When monoclinic EuHfSi2O7 in C2 is calculated with r2SCAN, the magnetisation is 0.58 T.